Calculated properties

## V6FeCo (Pm-3)
r2SCAN meta-GGA results
average Fe spin magnetic moment within the atomic sphere: 1.55 μB